At the DFT (r2SCAN) level, Mn₂Zn₅ in C2/c (remark: not the ground state) shows a cell volume V of 397.4 Å³, a number of formula units Z of 4 and a volume per atom of 14.19 Å³.

At the DFT-PBE level, AuAg₂Sn in P3m1 shows a unit cell volume of 80.46 Å³ and a number of atoms in the cell of 4.

According to r²SCAN+rVV10, GeSe₂ (germanium(IV) selenide) in P6₃mc has a unit cell volume of 137.3 Å³ and a number of atoms in the cell of 6.

At the DFT (r2SCAN) level, Co₇As₄ in Amm2 shows a volume of the conventional unit cell (Z = 2) of 273.0 Å³.

At the PBEsol+D3(BJ) level, MgHgSeTe in R3m shows a unit cell volume (hexagonal axes) of 351.8 Å³ and a number of atoms in the cell of 12.

According to r²SCANh, Hg3CdS4 in I-42m has a unit cell volume (16 atoms) of 410.7 Å³.

According to DFT (r2SCAN), YbF₂ (ytterbium difluoride) in P4₂/mnm has a unit cell volume of 101.3 Å³, a number of formula units Z of 2 and a volume per atom of 16.88 Å³.

According to DFT (LDA), WPdNi₂ in I4̄m2 has a unit cell volume (8 atoms) of 98.39 Å³ and a volume per atom of 12.30 Å³.

At the rev-vdW-DF2 level, rutile tantalum(IV) oxide in P4₂/mnm shows a conventional cell volume of 70.17 Å³ and a number of atoms in the cell of 6.

At the DFT (r2SCAN) level, CaBe2Ge2-type PrNi₂As₂ shows a unit cell volume of 166.8 Å³, a number of atoms in the cell of 10 and a volume per atom of 16.68 Å³.

According to DFT-PBEsol, KReF₆ in Fm3̄m has a cell volume V of 739.6 Å³ and a number of formula units Z of 4.

At the DFT (r2SCAN) level, Mg₅Au₄Ge in P4/mmm shows a unit-cell volume (Z = 1) of 177.9 Å³.